NiB8 (space group P-1)
functional: DFT-r2SCAN
unit cell volume (63 atoms): 474.4 Å³

AuN2Se (space group P-1)
functional: PET-OMat-S+D3(BJ) (machine-learned potential)
remark: doubtful: it relaxed to a cell whose proportions differ from the given one's by over 8%
cell volume V: 190.7 Å³
number of atoms in the cell: 8

Sc$_2$InGa$_2$N$_5$ (space group P-1, #2)
functional: N12
volume of the conventional unit cell: 213.5 Å³
number of formula units Z: 2

Pb2TiSnO6 (space group Fm-3m)
functional: AM05
unit-cell volume: 520.6 Å³
number of formula units Z: 4

CdMn2S4 (space group I41/amd)
functional: r²SCAN+rVV10
unit cell volume (Z = 4): 557.2 Å³

C$_{18}$H$_{14}$N$_4$OS (space group P2$_1$, #4)
functional: r²SCAN+rVV10
cell volume V (Z = 2): 746.3 Å³
volume per atom: 9.820 Å³

Cs2Hg (space group P-3m1)
functional: DFT-r2SCAN
cell volume: 225.1 Å³
number of formula units Z: 1

MoNi (space group P4/mmm)
functional: r²SCAN+rVV10
unit cell volume (2 atoms): 25.64 Å³

L12 ZrPt3 (space group Pm-3m)
functional: DFT-HSE06
unit cell volume: 64.46 Å³
number of formula units Z: 1

CuIn$_2$Sn$_2$ (space group Fmm2, #42)
functional: SOGGA
cell volume (20 atoms): 443.3 Å³
volume per atom: 22.16 Å³

Pt$_3$TeS$_2$Se$_3$ (space group Cm, #8)
functional: rVV10
cell volume: 392.6 Å³
number of atoms in the cell: 18

BaLaNS (space group Pca21)
functional: DFT-HSE06
cell volume V (16 atoms): 451.3 Å³

CaTiC (space group P4/nmm, #129)
functional: DFT-r2SCAN
cell volume V: 104.1 Å³
number of formula units Z: 2

Pt$_{16}$Sn$_{15}$S$_{17}$ (space group R3, #146)
functional: DFT-r2SCAN
volume of the unit cell (hexagonal axes, 144 atoms): 2786 Å³
volume per atom: 19.35 Å³

W3TaS4Se4 (space group P3m1)
functional: GFN1-xTB (tight binding)
cell volume (12 atoms): 213.0 Å³
volume per atom: 17.75 Å³

HfWVIrO$_8$ (space group Pmmm, #47)
functional: MACE-MPA-0 (machine-learned potential)
unit cell volume: 142.0 Å³
number of formula units Z: 1

Sc$_2$NiIr$_5$B$_2$ (space group P4/mbm, #127)
functional: DFT-r2SCAN
conventional cell volume: 261.6 Å³
number of formula units Z: 2

RuCoNiCu$_2$Al$_5$ (space group Amm2, #38)
functional: SevenNet-l3i5 (machine-learned potential)
unit-cell volume: 254.3 Å³
number of formula units Z: 2

MoCrC2Te2 (space group P2/m)
functional: DFT-PBEsol
cell volume V: 97.02 Å³
number of atoms in the cell: 6

K$_2$NaAlH$_5$ (space group Pmm2, #25)
functional: DFT-r2SCAN
volume of the unit cell (Z = 4): 533.2 Å³

1T-SnSe$_2$
functional: PBE+D3
cell volume V (Z = 1): 80.66 Å³
volume per atom: 26.89 Å³

Mg$_2$HgCdSe$_4$ (space group P31m, #157)
functional: DFT-HSE06
cell volume: 666.7 Å³
number of formula units Z: 3
volume per atom: 27.78 Å³

V2RhCo (space group P4/mmm)
functional: HISS
cell volume V (4 atoms): 48.36 Å³

Pd$_{12}$AuSn$_3$ (space group P4/mmm, #123)
functional: DFT-r2SCAN
conventional cell volume (16 atoms): 255.6 Å³
volume per atom: 15.97 Å³